Formula	Space group	Theory	Result
CsBi<sub>3</sub>Se<sub>5</sub>	Pnma, #62	MS2	volume of the conventional unit cell (36 atoms) 1184 Å³
Mg<sub>4</sub>Zn<sub>5</sub>V<sub>6</sub>O<sub>24</sub>	I-4, #82	HSE06	volume of the conventional unit cell 893.9 Å³; number of atoms in the cell 78